DFT results

Ag2MoO4 (Fd-3m)
functional: r2SCAN
volume of the conventional unit cell: 803.6 Å³
number of formula units Z: 8

Co<sub>4</sub>ZnSi<sub>3</sub> (R3, #146)
functional: PBEsol
unit cell volume (hexagonal axes, 24 atoms): 261.4 Å³

Ba<sub>3</sub>Hg<sub>3</sub>Si<sub>2</sub>O<sub>8</sub> (C2/m, #12)
functional: r2SCAN+rVV10
cell volume V (32 atoms): 667.2 Å³

Ca2S (R-3m)
functional: r2SCAN+rVV10
unit-cell volume (hexagonal axes): 533.3 Å³
number of formula units Z: 6
volume per atom: 29.63 Å³

PtNi<sub>3</sub>Cu<sub>2</sub> (P-3m1, #164)
functional: EAM (force field)
conventional cell volume (12 atoms): 136.9 Å³
volume per atom: 11.41 Å³

SnWO<sub>5</sub> (I4mm, #107)
functional: PBEsol
cell volume: 262.3 Å³
number of atoms in the cell: 14

YNi2Zn4 (P42/mnm)
functional: r2SCAN
volume of the conventional unit cell (Z = 2): 209.0 Å³

WP (P63/mmc)
functional: PBEsol
unit-cell volume: 56.92 Å³
number of atoms in the cell: 4

Sc<sub>8</sub>As<sub>2</sub>Se<sub>5</sub>S (Immm, #71)
functional: PET-OMAD-S (machine-learned potential)
unit cell volume: 619.8 Å³
number of atoms in the cell: 32
volume per atom: 19.37 Å³

cubic perovskite KMnF<sub>3</sub>
functional: r2SCAN+rVV10
cell volume V (Z = 1): 72.35 Å³

MnCr<sub>2</sub>SnO<sub>6</sub> (R3, #146)
functional: r2SCAN
conventional cell volume (hexagonal axes): 321.2 Å³
number of atoms in the cell: 30

LiLaSe2 (R-3m, rhombohedral)
functional: WC
unit cell volume (hexagonal axes, Z = 3): 300.3 Å³

LaLuO<sub>3</sub> (C2/m, #12)
functional: PBE
unit-cell volume (Z = 4): 296.9 Å³
volume per atom: 14.85 Å³

distorted perovskite CaHfS<sub>3</sub>
functional: r2SCAN
unit-cell volume (Z = 4): 437.4 Å³
volume per atom: 21.87 Å³

CsSnSb (P63mc)
functional: r2SCAN
unit-cell volume: 251.9 Å³
number of formula units Z: 2
volume per atom: 41.98 Å³

Ba<sub>2</sub>InAl<sub>4</sub>Ge<sub>3</sub> (P-4m2, #115)
functional: r2SCAN
cell volume (10 atoms): 240.1 Å³
volume per atom: 24.01 Å³